crystal	symmetry	system	functional	remark	result
Si4C3Ge	Pm	-	PBEsol	-	V/N 12.5 Å³/atom
Ru2CuAl6	C2/m	C2/m order	OFR2	doubtful: it includes the strain energy of another functional's geometry	formation energy per atom -0.28 eV/atom
Be2SeS	P-4m2	-	r²SCAN	-	bulk modulus B 88 GPa
CdSn2ZnO4	Imm2	-	r²SCAN+D3(BJ)	-	V/N 16.4 Å³/atom
BaSrInNbO6	F-43m	-	r²SCAN	has imaginary modes	electronic part of the relative permittivity (ε_el) 4.39; refractive index (RI) 2.09; Δn 0.000; below-gap reflectance 0.125; optical polarizability 17.7 Å³ per formula unit; highest longitudinal-optic (LO) polar mode frequency 747 cm-1
YScPdAg	Amm2	-	PET-OMat-S (machine-learned potential)	-	lowest zone-centre optic mode frequency (negative when imaginary) 81.23 cm-1
F-43m ZnS(110) on Pmc21 InGaN2(100) [wurtzite (11-20)]	-	-	r²SCAN+rVV10	-	work of separation 0.92 J/m^2; shortest nearest-neighbour distance across the interface 1.96 Å; interfacial dipole shift 0.95 eV
Mg3WO6	R-3	-	r²SCAN shifted to the HSE06 gap	-	threshold energy for direct absorption of 1 per micrometer 4.92 eV; calculated onset–gap separation (E_onset − E_gap) 0.09 eV; threshold energy for direct absorption of 10 per micrometer 5.11 eV; direct absorption coefficient at 589 nm 0.00 per μm; ideal PCE at 0.5 μm absorber thickness (direct transitions only) 0.0 %
a-ZrSiOxNy (Zr:Si = 54:46, O:N = 87:13)	-	-	r²SCAN	a learned potential made the glass	static k value 13.776
GeTa3(PO4)6	R3	-	HSE06	-	magnitude of the largest Ta magnetic moment within atomic spheres 0.37 μB
La2IrAu	P21/m	-	r²SCAN	-	hyperbolic bandwidth 0.00 eV; CIELAB chroma 3; L* colour parameter 74; a* 0.00; colour coordinate b* -3; minimum principal-axis plasma energy ħω_p,min 3.47 eV
Ba3Mg2Sb4	C2/m	Mössbauer signal from 121Sb nuclei	r²SCAN+rVV10	-	mean IS (vs. InSb) 0.88 mm/s
RbNaMgO2	C2/c	biaxial ε_∥ = +3%, (001) plane	r²SCAN+D3(BJ)	-	static dielectric constant κ 11.9
Sr3CaO4	Cmmm	mobile electrons	r²SCAN with spin–orbit coupling	-	S (900 K, doping 1e+18 cm⁻³) -663 μV/K; S (900 K, doping 1e+19 cm⁻³) -465 μV/K; S (900 K, doping 1e+20 cm⁻³) -271 μV/K; S (900 K, doping 1e+21 cm⁻³) -105 μV/K
TiZn6Al	Cmmm	-	r²SCAN	-	maximum ρλ over the transport axes 18.4 ×10⁻¹⁶ Ω m²
Ba2LaIrO6	Fm-3m	-	r²SCAN	-	magnetic polarization J 0.15 T; DOS spin polarization at E_F -100 %